{"compound": "Y2Mg3Pd4", "space_group": "P-3m1", "method": "r2SCAN", "states at the Fermi level [per eV per atom]": 0.51}
{"compound": "Sr3Pd2Al4", "space_group": "C2/m, #12", "method": "r2SCAN", "states at the Fermi level [per eV per atom]": 0.55}
{"compound": "Sc2RuZn", "space_group": "Fm-3m, #225", "method": "r2SCAN", "states at the Fermi level [per eV per atom]": 0.50}
{"compound": "La3Mg2Bi6", "space_group": "C2/m", "method": "r2SCAN+rVV10", "states at the Fermi level [per eV per atom]": 0.13}
{"compound": "Nb2AuAl", "space_group": "I4/mmm, #139", "method": "r2SCAN", "states at the Fermi level [per eV per atom]": 0.66}
{"compound": "Au5Zn4Ga", "space_group": "P4/mmm", "method": "r2SCAN", "states at the Fermi level [per eV per atom]": 0.22}
{"compound": "NiCu3", "space_group": "I4/mmm, #139", "method": "r2SCAN", "states at the Fermi level [per eV per atom]": 0.34}
{"compound": "Zr10MnBi5", "space_group": "I422", "method": "r2SCAN", "states at the Fermi level [per eV per atom]": 0.71}
{"compound": "Ag7Au", "space_group": "Fm-3m", "method": "r2SCAN", "states at the Fermi level [per eV per atom]": 0.24}
{"compound": "Ba6Au5", "space_group": "Immm, #71", "method": "r2SCAN", "states at the Fermi level [per eV per atom]": 0.84}
{"compound": "Ba2PdPt3Sb4", "space_group": "P-4m2, #115", "method": "r2SCAN", "states at the Fermi level [per eV per atom]": 0.51}
{"compound": "Pd3Pt2Ag3", "space_group": "Immm", "method": "r2SCAN", "states at the Fermi level [per eV per atom]": 0.68}
{"compound": "CsRb2Ag2Cl7", "space_group": "I4/mmm, #139", "method": "r2SCAN+rVV10", "states at the Fermi level [per eV per atom]": 0.18}
{"compound": "BaMgPdGa2", "space_group": "Imm2, #44", "method": "r2SCAN", "states at the Fermi level [per eV per atom]": 0.41}
{"compound": "SrCaGaAl", "space_group": "Amm2, #38", "method": "r2SCAN", "states at the Fermi level [per eV per atom]": 0.61}
{"compound": "SrCaZn2", "space_group": "Pmc21, #26", "method": "r2SCAN", "states at the Fermi level [per eV per atom]": 0.71}
{"compound": "Ca3Hf3TaN8", "space_group": "R-3m", "method": "r2SCAN", "states at the Fermi level [per eV per atom]": 0.22}
{"compound": "LaSc2ZrO", "space_group": "P4/mmm, #123", "method": "r2SCAN", "states at the Fermi level [per eV per atom]": 1.15}
{"compound": "Zr3Pd2CuZn3", "space_group": "P-62m, #189", "method": "r2SCAN", "states at the Fermi level [per eV per atom]": 0.64}
{"compound": "YMg2CBi", "space_group": "P4/mmm, #123", "method": "r2SCAN", "states at the Fermi level [per eV per atom]": 0.094}
{"compound": "Pd4Zn2InSn", "space_group": "P4/mmm", "method": "r2SCAN", "states at the Fermi level [per eV per atom]": 0.34}
{"compound": "LaNiAgSi2", "space_group": "P4/nmm, #129", "method": "r2SCAN", "states at the Fermi level [per eV per atom]": 0.32}
{"compound": "Hf2ZnSb3", "space_group": "P-4m2", "method": "r2SCAN", "states at the Fermi level [per eV per atom]": 0.45}
{"compound": "Sr2Pd3Ga4Al", "space_group": "P-4m2", "method": "r2SCAN", "states at the Fermi level [per eV per atom]": 0.53}